- C4H12AgN2O6 in C2/c, No. 15: AM05+SOC DOS within ~0.4 eV of EF 0.109 states/eV per atom
- Nb5Sn in C2/m, No. 12: DFT (PBEsol) DOS within ~0.4 eV of EF 0.852 states/eV per atom
- ordered Hf0.75Ti0.25N in Cmmm, No. 65, Zr incorporated on the Hf sublattice (Zr(Hf)) (site 2 of 2), with 8.33% zirconium: DFT (r2SCAN) DOS within ~0.4 eV of EF 0.374 states/eV per atom
- Ta3TiVC5 in R3m, No. 160, Hf incorporated on the Ta sublattice (Hf(Ta)) (site 3 of 3), 1 out of 12: hybrid DFT (HSE06) (remark: doubtful: the cells may differ in a second way, such as a distortion that only some of them made, so their differences needn't come from the stated change) DOS within ~0.4 eV of EF 0.234 states/eV per atom